First-principles data

formula, symmetry, functional, plasma energy (a) [eV], plasma energy (c) [eV]
Ba1 Ge2 Ir1 Ru1, I-4m2, PBEsol + SOC, 2.9, 4.4